{"compound": "tetragonal MnCoPd3Fe3", "space_group": "P-4m2", "method": "DFT (r2SCAN)", "remark": "another spin order may be lower", "total spin moment [μB/formula unit]": 15.48}